Computed values

Formula, Space group, Method, Energy relative to the P-3m1 order with 50% unlike pairs [meV/atom]
trigonal ScInN2, P3m1, N12, 17.53